DFT results

## Al₂GeTe [No. 122]
r2SCAN+rVV10 and r2SCAN results
maximum longitudinal piezoelectric coefficient e33*: 0.21 C/m2
longitudinal piezoelectric d constant maximised over direction: 2.6 pC/N
max. shear d coefficient: 4.5 pC/N
magnitude of the hydrostatic piezoelectric coefficient dh: 0.0 pC/N
piezoelectric voltage constant g33 maximized over crystal orientation: 23.3 mV m/N
largest electromechanical coupling k_t²: 0.4 %

## In7S10 [R32]
r2SCAN+rVV10 and r2SCAN results
maximum longitudinal piezoelectric coefficient e33*: 0.22 C/m2
longitudinal piezoelectric d constant maximised over direction: 9.5 pC/N
max. shear d coefficient: 19.0 pC/N
magnitude of the hydrostatic piezoelectric coefficient dh: 0.0 pC/N
piezoelectric voltage constant g33 maximized over crystal orientation: 109 mV m/N
largest electromechanical coupling k_t²: 1.7 %

## BaFe2(PO4)2 [P1]
r2SCAN+U and HSE06 results
maximum longitudinal piezoelectric coefficient e33*: 0.30 C/m2
longitudinal piezoelectric d constant maximised over direction: 3.9 pC/N
max. shear d coefficient: 9.4 pC/N
magnitude of the hydrostatic piezoelectric coefficient dh: 0.6 pC/N
piezoelectric voltage constant g33 maximized over crystal orientation: 42.3 mV m/N
largest electromechanical coupling k_t²: 0.6 %

## CuBSeS [No. 9]
r2SCAN results
maximum longitudinal piezoelectric coefficient e33*: 0.20 C/m2
longitudinal piezoelectric d constant maximised over direction: 1.2 pC/N
max. shear d coefficient: 3.1 pC/N
magnitude of the hydrostatic piezoelectric coefficient dh: 0.5 pC/N
piezoelectric voltage constant g33 maximized over crystal orientation: 13.9 mV m/N
largest electromechanical coupling k_t²: 0.2 %

## RbGeBr₃ [No. 33]
r2SCAN+rVV10 and r2SCAN results
maximum longitudinal piezoelectric coefficient e33*: 0.36 C/m2
longitudinal piezoelectric d constant maximised over direction: 12.9 pC/N
max. shear d coefficient: 20.9 pC/N
magnitude of the hydrostatic piezoelectric coefficient dh: 11.7 pC/N
piezoelectric voltage constant g33 maximized over crystal orientation: 152 mV m/N
largest electromechanical coupling k_t²: 4.8 %

## zinc-blende GeSi [F-43m]
r2SCAN results
maximum longitudinal piezoelectric coefficient e33*: 0.04 C/m2
longitudinal piezoelectric d constant maximised over direction: 0.3 pC/N
max. shear d coefficient: 0.5 pC/N
magnitude of the hydrostatic piezoelectric coefficient dh: 0.0 pC/N
piezoelectric voltage constant g33 maximized over crystal orientation: 2.4 mV m/N
largest electromechanical coupling k_t²: 0.0 %

## La4MnOS6 [P63mc]
r2SCAN and HSE06 results
maximum longitudinal piezoelectric coefficient e33*: 0.79 C/m2
longitudinal piezoelectric d constant maximised over direction: 11.5 pC/N
max. shear d coefficient: 26.7 pC/N
magnitude of the hydrostatic piezoelectric coefficient dh: 4.1 pC/N
piezoelectric voltage constant g33 maximized over crystal orientation: 55.9 mV m/N
largest electromechanical coupling k_t²: 2.8 %

## Ni₂GaSbO₆ [No. 146]
r2SCAN+U and HSE06 results
maximum longitudinal piezoelectric coefficient e33*: 0.73 C/m2
longitudinal piezoelectric d constant maximised over direction: 3.7 pC/N
max. shear d coefficient: 7.1 pC/N
magnitude of the hydrostatic piezoelectric coefficient dh: 1.4 pC/N
piezoelectric voltage constant g33 maximized over crystal orientation: 37.9 mV m/N
largest electromechanical coupling k_t²: 1.7 %

## KLiN₂H₄S₂O₆ [No. 4]
r2SCAN results
maximum longitudinal piezoelectric coefficient e33*: 0.17 C/m2
longitudinal piezoelectric d constant maximised over direction: 5.3 pC/N
max. shear d coefficient: 9.1 pC/N
magnitude of the hydrostatic piezoelectric coefficient dh: 1.5 pC/N
piezoelectric voltage constant g33 maximized over crystal orientation: 119 mV m/N
largest electromechanical coupling k_t²: 1.4 %

## Ba₅Fe₄S₁₁ [No. 31]
r2SCAN+rVV10 and HSE06 results
maximum longitudinal piezoelectric coefficient e33*: 0.14 C/m2
longitudinal piezoelectric d constant maximised over direction: 3.9 pC/N
max. shear d coefficient: 7.3 pC/N
magnitude of the hydrostatic piezoelectric coefficient dh: 0.2 pC/N
piezoelectric voltage constant g33 maximized over crystal orientation: 33.5 mV m/N
largest electromechanical coupling k_t²: 0.2 %

## CdSiP₂ [No. 122]
r2SCAN results
maximum longitudinal piezoelectric coefficient e33*: 0.14 C/m2
longitudinal piezoelectric d constant maximised over direction: 1.2 pC/N
max. shear d coefficient: 3.2 pC/N
magnitude of the hydrostatic piezoelectric coefficient dh: 0.0 pC/N
piezoelectric voltage constant g33 maximized over crystal orientation: 10.8 mV m/N
largest electromechanical coupling k_t²: 0.1 %

## Ca₂InGaS₅ [No. 36]
r2SCAN results
maximum longitudinal piezoelectric coefficient e33*: 0.61 C/m2
magnitude of the hydrostatic piezoelectric coefficient dh: 11.3 pC/N
largest electromechanical coupling k_t²: 2.7 %
thin-film piezo coefficient e31f (max.): 0.62 C/m2

## LiZnPO₄·H₂O [No. 33]
r2SCAN results
maximum longitudinal piezoelectric coefficient e33*: 0.40 C/m2
longitudinal piezoelectric d constant maximised over direction: 6.6 pC/N
max. shear d coefficient: 7.7 pC/N
piezoelectric voltage constant g33 maximized over crystal orientation: 122 mV m/N
highest electromechanical coupling k² in the thickness-shear mode: 2.8 %
thin-film piezo coefficient e31f (max.): 0.25 C/m2

## NiMnP₂O₇ [No. 5]
r2SCAN+U and HSE06 results
maximum longitudinal piezoelectric coefficient e33*: 0.58 C/m2
longitudinal piezoelectric d constant maximised over direction: 11.0 pC/N
max. shear d coefficient: 29.4 pC/N
magnitude of the hydrostatic piezoelectric coefficient dh: 1.2 pC/N
piezoelectric voltage constant g33 maximized over crystal orientation: 103 mV m/N
largest electromechanical coupling k_t²: 2.0 %

## Cu₂MgIn₂S₅ [No. 8]
r2SCAN results
maximum longitudinal piezoelectric coefficient e33*: 0.33 C/m2
longitudinal piezoelectric d constant maximised over direction: 4.8 pC/N
max. shear d coefficient: 10.0 pC/N
magnitude of the hydrostatic piezoelectric coefficient dh: 0.2 pC/N
piezoelectric voltage constant g33 maximized over crystal orientation: 51.2 mV m/N
largest electromechanical coupling k_t²: 1.0 %

## CaY₃Ti₄O₁₂ [No. 1]
r2SCAN+U and HSE06 results
maximum longitudinal piezoelectric coefficient e33*: 0.54 C/m2
longitudinal piezoelectric d constant maximised over direction: 2.4 pC/N
max. shear d coefficient: 3.7 pC/N
magnitude of the hydrostatic piezoelectric coefficient dh: 1.1 pC/N
piezoelectric voltage constant g33 maximized over crystal orientation: 10.9 mV m/N
largest electromechanical coupling k_t²: 0.4 %

## chalcopyrite ZnGeP2 [I-42d]
r2SCAN results
maximum longitudinal piezoelectric coefficient e33*: 0.07 C/m2
longitudinal piezoelectric d constant maximised over direction: 0.5 pC/N
max. shear d coefficient: 1.4 pC/N
magnitude of the hydrostatic piezoelectric coefficient dh: 0.0 pC/N
piezoelectric voltage constant g33 maximized over crystal orientation: 4.9 mV m/N
largest electromechanical coupling k_t²: 0.0 %

## HgBeS₂ [No. 8]
r2SCAN results
maximum longitudinal piezoelectric coefficient e33*: 0.46 C/m2
longitudinal piezoelectric d constant maximised over direction: 5.3 pC/N
max. shear d coefficient: 10.5 pC/N
magnitude of the hydrostatic piezoelectric coefficient dh: 1.4 pC/N
piezoelectric voltage constant g33 maximized over crystal orientation: 43.8 mV m/N
largest electromechanical coupling k_t²: 1.3 %

## CaMo₂O₇ [No. 4]
r2SCAN results
maximum longitudinal piezoelectric coefficient e33*: 0.17 C/m2
thin-film piezo coefficient e31f (max.): 0.19 C/m2
maximum harvesting FOM (e31,f)²/(ε_0ε_r): 0.8 GPa

## BeCdGe₂P₄ [No. 82]
r2SCAN results
maximum longitudinal piezoelectric coefficient e33*: 0.09 C/m2
longitudinal piezoelectric d constant maximised over direction: 0.7 pC/N
max. shear d coefficient: 2.0 pC/N
magnitude of the hydrostatic piezoelectric coefficient dh: 0.0 pC/N
piezoelectric voltage constant g33 maximized over crystal orientation: 6.6 mV m/N
largest electromechanical coupling k_t²: 0.0 %

## Ba₂Cu₂SeSF₂ [No. 99]
r2SCAN results
maximum longitudinal piezoelectric coefficient e33*: 0.10 C/m2
longitudinal piezoelectric d constant maximised over direction: 1.1 pC/N
max. shear d coefficient: 2.3 pC/N
magnitude of the hydrostatic piezoelectric coefficient dh: 1.1 pC/N
piezoelectric voltage constant g33 maximized over crystal orientation: 9.4 mV m/N
largest electromechanical coupling k_t²: 0.1 %

## CuNiP₂O₇ [No. 5]
r2SCAN+U and HSE06 results
maximum longitudinal piezoelectric coefficient e33*: 1.24 C/m2
longitudinal piezoelectric d constant maximised over direction: 9.1 pC/N
max. shear d coefficient: 23.9 pC/N
magnitude of the hydrostatic piezoelectric coefficient dh: 1.0 pC/N
piezoelectric voltage constant g33 maximized over crystal orientation: 69.7 mV m/N
largest electromechanical coupling k_t²: 6.2 %

## cubic Na₃SbSe₄
r2SCAN+rVV10 and r2SCAN results
maximum longitudinal piezoelectric coefficient e33*: 0.86 C/m2
magnitude of the hydrostatic piezoelectric coefficient dh: 0.0 pC/N
piezoelectric voltage constant g33 maximized over crystal orientation: 412 mV m/N
largest electromechanical coupling k_t²: 17.9 %
thin-film piezo coefficient e31f (max.): 1.28 C/m2

## CdBeO₂ [No. 122]
r2SCAN results
maximum longitudinal piezoelectric coefficient e33*: 1.02 C/m2
longitudinal piezoelectric d constant maximised over direction: 6.5 pC/N
max. shear d coefficient: 20.6 pC/N
magnitude of the hydrostatic piezoelectric coefficient dh: 0.0 pC/N
piezoelectric voltage constant g33 maximized over crystal orientation: 59.3 mV m/N
largest electromechanical coupling k_t²: 3.6 %